HSE06+SOC gives free holes in MgZnSi₂P₄ in I4̄, no. 82 a Seebeck coefficient at 900 K (doping 1e+18 per cm³) of 732 μV/K, a Seebeck coefficient at 900 K (doping 1e+19 per cm³) of 534 μV/K, a Seebeck coefficient at 900 K (doping 1e+20 per cm³) of 340 μV/K and a Seebeck coefficient at 900 K (doping 1e+21 per cm³) of 168 μV/K. r²SCAN+SOC gives AgBS₂ in R3c, no. 161 a valence spin splitting of 49 meV, a valence spin splitting coefficient α of 0.28 eV Å and a conduction spin splitting of 2 meV. DFT (r2SCAN) predicts that substitutional chlorine on the bromine site (Cl_Br) in a sheet of Cu₂MoBr₆ (1 in every 24 substituted) has a work function of 5.87 eV. DFT (PBEsol) predicts that Mg5Pd4Pt in P4/mmm (remark: doubtful) has a density of states within about 0.2 eV of the Fermi level of 0.254 states/eV per atom. r²SCAN with HSE06 band edges predicts that substitutional fluorine on the oxygen site (F_O) in Mg₂B₂O₅ in P1̄, no. 2 (2i site at (0.27, 0.72, 0.51), under the growth conditions most favorable for the defect) has a formation energy with Fermi level at valence band top (charge +1) of -2.56 eV, a formation energy with Fermi level at valence band top (charge 0) of 2.73 eV and a formation energy with Fermi level at valence band top (charge -1) of 7.10 eV. DFT (r2SCAN) predicts that Ba2Pd4In3Ga in P-4m2 has a field gradient Vzz (Ba) of -1.88 ×10²¹ V/m², a field gradient's asymmetry (Ba) of 0.31, a quadrupole coupling size (Ba) of 10.7 MHz, a highest NQR line (Ba) of 5.44 MHz, a field gradient Vzz (Ga) of 3.07 ×10²¹ V/m² and a field gradient's asymmetry (Ga) of 0.00. hybrid DFT (HSE06) predicts that substitutional nitrogen on the oxygen site (N_O) (next to 4 Ga) in CuGa₅O₈ in F4̄3m, no. 216 (1 in every 16 substituted) has a density of states within about 0.4 eV of the Fermi level of 0.067 states/eV per atom, a spin polarisation near the Fermi level of -31.10 %, a net spin moment of the cell of 1 μB and a largest spin moment on one atom of 0.772 μB. r²SCAN+U shifted to the HSE06 gap gives CsAlVO(PO4)2·H2O in P21/c a refractive index at 589 nm (at 38° from a) of 1.60, a refractive index at 589 nm (along b) of 1.63 and a refractive index at 589 nm (at 22° from c) of 1.65. DFT (r2SCAN) gives Pd2AuAs in Cmcm an interband ε2 (0.5 eV) of 79, an interband ε2 (0.75 eV) of 70, an interband ε2 (1 eV) of 42, an interband ε2 (1.25 eV) of 29, an interband ε2 (1.5 eV) of 22 and an interband ε2 (2 eV) of 18. r²SCAN+U, with HSE06's ε∞ predicts that ordered scheelite-type Bi₃FeMo₂O₁₂ has a static dielectric constant of 26.3. DFT (r2SCAN) gives Lu₂Mo₃O₁₂ in P4̄2₁m, no. 113 a volume of 16.2 Å³/atom. PET-OMAD-S (machine-learned potential) gives SrCa2Sb2 in P-3m1 an elastic constant C44 of 25.13 GPa, a Poisson's ratio (Hill average) of 0.277, a longitudinal speed of sound in a polycrystal of 3.645 km/s, a transverse speed of sound in a polycrystal of 2.024 km/s and an elastic Debye temperature of 205.5 K. MACE-MPA-0 (machine-learned potential) predicts that Ti₂VZn in P4/mmm, no. 123 has a formation energy of -0.09 eV/atom. r²SCAN+rVV10 gives the Pd(110)/single-layer WSe₂ junction a unrelaxed work of separation of 1.40 J/m², a spacing of 2.30 Å and a work function of the contact of 4.77 eV. r²SCAN+SOC gives substitutional aluminum on the silicon site (Al_Si) (3-fold site) in Sc₂FeSi₂ in C2/m, no. 12 (1 in every 12 substituted) a substitution energy of 1.21 eV. DFT (r2SCAN) gives ReCo₅ in Pmmn, no. 59 a volume of 11.1 Å³/atom. DFT (r2SCAN) gives Ta₅Mo₄Rh in P4/mmm, no. 123 a reflectance (450 nm) of 51 %, a reflectance (550 nm) of 56 %, a reflectance (633 nm) of 61 % and a reflectance (650 nm) of 61 %. r²SCAN with HSE06 band edges predicts that a fluorine-site vacancy (V_F) in LiTiF₅ in C2/c, no. 15 (8f (0.03, 0.26, 0.46)) (remark: further charges may be stable; Its formation energy is below zero at every Fermi level, so either the crystal takes up this defect in bulk, or a competing phase that would limit it isn't listed) has an emission width at 300 K (hole capture at charge 0) of 0.86 eV. DFT (r2SCAN) gives La₂Rh₃ZnSn₄ in P4̄m2, no. 115 a unscreened plasma energy of free electrons of 4.00 eV, a least unscreened plasma energy over polarisations of 2.64 eV, a lowest plasmon of 13.61 eV, a plasmonic quality −ε1/ε2 at 633 nm of 0.27, a sunlight absorbed by an opaque piece of 43 % and a daylight through a 10 nm film of 36 %. AM05 gives a neutral molybdenum-on-selenium antisite (Mo_Se) (next to 2 Mo and 1 W) in a sheet of WMo₂Se₆ (27-atom supercell) a net spin moment of the cell of 2 μB and a largest spin moment on one atom of 1.728 μB. hybrid DFT (HSE06) gives LiPbMoF6 in P-31c a computed least direct gap of 3.91 eV. r²SCAN shifted to the HSE06 gap predicts that BeAl₂S₄ in I4̄, no. 82 has a refractive index at long wavelengths of 2.19, an electronic permittivity of 4.78, a refractive index at 589 nm of 2.25, a birefringence at long wavelengths of 0.001, a birefringence at 589 nm of 0.002 and a Abbe number of 26. DFT (r2SCAN) predicts that La2PdCuZn4 in Amm2 has a shear modulus of 26.2 GPa, a Young's modulus of 70.6 GPa, a Poisson ratio of 0.34, a density of 7.57 g/cm³, a hydrostatic bulk modulus of 73.1 GPa and a universal anisotropy index of 1.4. DFT-LDA gives HfTaSi₂O₇ in C2, no. 5 (remark: doubtful: it includes the strain energy of another functional's geometry) a formation energy of -2.97 eV/atom.